Calculated properties

Lu2MgZrN4 (I4/mmm) by r2SCAN => volume 12.4 Å³/atom